DFT results

Within LDA, an iodine atom occupying a tellurium lattice site (site 3 of 4) in Mo₄SSe₃Te₄ [P3m1] (1 in every 12 substituted) is found to have a computed HOMO-LUMO energy gap ΔEHL of 0.000 eV.
Within HSE06, a neutral As vacancy in KHgAs [P63/mmc] (24-atom cell) is found to have a computed HOMO-LUMO energy gap ΔEHL of 0.000 eV.
Ta substituting for Mo (site 4 of 4) in Mo4S5Te3 [P3m1] (1 in 16) was studied in r2SCAN, where its computed HOMO-LUMO energy gap ΔEHL equals 0.000 eV.
A carbon atom occupying an aluminum lattice site (next to 1 Al and 3 S) in ordered AlSe₀.₅S₀.₅ [P6̄m2] (1 in every 16 substituted) was studied in PBE+D3(BJ), where its computed HOMO-LUMO energy gap ΔEHL equals 0.000 eV.
Within PBE, Ga3AsSb2 [I-4m2] is found to have a computed HOMO-LUMO energy gap ΔEHL of 0.000 eV.
Within PBEsol, a neutral antimony-on-indium antisite (next to 4 As) in In₃As₂Sb [P3m1] (cell size N_atoms = 24) is found to have a computed HOMO-LUMO energy gap ΔEHL of 0.000 eV.
Within PBE+D3(BJ), BiSb₅Te₆ [P3m1] is found to have a computed HOMO-LUMO energy gap ΔEHL of 0.050 eV.
Bi substituting for W in WMoS4 [P-6m2] (1 in 4) was studied in GFN1-xTB (tight binding) (remark: doubtful: it relaxed to a cell whose proportions differ from the given one's by over 8%), where its computed HOMO-LUMO energy gap ΔEHL equals 0.000 eV.
Sb substituting for Pb in PbF2 [Fm-3m] (1 in 8) was studied in PBE0@PBE, where its computed HOMO-LUMO energy gap ΔEHL equals 2.707 eV, its total spin moment per cell equals 1 μ_B and its largest local spin magnetic moment μ_spin equals 0.308 μ_B.
A neutral vacancy on the germanium sublattice (site 2 of 3) in ordered Si₀.₁₂₅Ge₀.₈₇₅ [R3m] (32-atom simulation cell, +1.6% equibiaxial strain parallel to (111)) was studied in GFN1-xTB (tight binding), where its computed HOMO-LUMO energy gap ΔEHL equals 0.000 eV.
Within r2SCAN, neutral interstitial silicon in ordered Ge₀.₁₂₅Si₀.₈₇₅ [P3m1] (cell size N_atoms = 32) is found to have a computed HOMO-LUMO energy gap ΔEHL of 0.000 eV.
Within PBE, an antimony atom occupying a tellurium lattice site (site 1 of 4) in WMo₃S₄Te₄ [P3m1] (1 in every 12 substituted) is found to have a computed HOMO-LUMO energy gap ΔEHL of 0.000 eV.
V substituting for Hf (site 2 of 3) in Hf3ZrS7Se [P1] (1 in 6) was studied in HSE06, where its computed HOMO-LUMO energy gap ΔEHL equals 0.161 eV.
Within PBEsol, ordered Cd₀.₂₅Zn₀.₇₅O [P3m1] (with +0.75% equibiaxial strain applied parallel to (0001)) is found to have a computed HOMO-LUMO energy gap ΔEHL of 0.111 eV.
Within optB88-vdW, an aluminum atom occupying a cadmium lattice site in cadmium monoxide [F4̄3m] (1 in every 16 substituted) is found to have a computed HOMO-LUMO energy gap ΔEHL of 0.000 eV.
A tantalum atom occupying an osmium lattice site in pyrite-type osmium(IV) sulfide [Pa3̄] (x_Ta = 12.5%) was studied in HSE06 (remark: doubtful: the moment doesn't fit the electron count, so bands are partly filled on this k-mesh), where its computed HOMO-LUMO energy gap ΔEHL equals 0.000 eV, its total spin moment per cell equals 1.25 μ_B and its largest local spin magnetic moment μ_spin equals 0.720 μ_B.
Within LDA, ordered InP₀.₂₅As₀.₇₅ [I4̄2m] is found to have a computed HOMO-LUMO energy gap ΔEHL of 0.000 eV.
Ge₂BiSbTe₅ [Cm] was studied in r2SCAN, where its computed HOMO-LUMO energy gap ΔEHL equals 0.182 eV.
Within PW91, a neutral arsenic-on-aluminum antisite (site 1 of 4) in Ga₄Al₄As₃Sb₅ [P1] (cell size N_atoms = 32) is found to have a computed HOMO-LUMO energy gap ΔEHL of 0.000 eV.
A neutral tin-on-silicon antisite (site 6 of 9) in ordered Sn₀.₁Si₀.₉ [Cm] (cell size N_atoms = 30) was studied in PBE, where its computed HOMO-LUMO energy gap ΔEHL equals 0.000 eV.
Within r2SCAN+rVV10, Al substituting for Ge (site 4 of 4) in Ge4SSe3 [Pm] (25% Al) is found to have a computed HOMO-LUMO energy gap ΔEHL of 0.000 eV.
Within PBE, a manganese atom occupying an osmium lattice site in omeiite (OsAs₂) [Pnnm] (+0.5% biaxial strain in the (010) plane, 1/8 doping) is found to have a computed HOMO-LUMO energy gap ΔEHL of 0.000 eV.
A phosphorus atom occupying a sulfur lattice site (next to 3 W) in WMoS₂Te₂ [P3m1] (1 in every 8 substituted) was studied in optB88-vdW, where its computed HOMO-LUMO energy gap ΔEHL equals 0.000 eV.
Within GFN1-xTB (tight binding), Sb substituting for Ge (site 3 of 4) in SiGe [Pmm2] (1 in 12) is found to have a computed HOMO-LUMO energy gap ΔEHL of 0.000 eV.